Tl2PtF5 [Immm, orthorhombic] / DFT-r2SCAN / splitting between the top valence band and the next same-spin band: 0.83 eV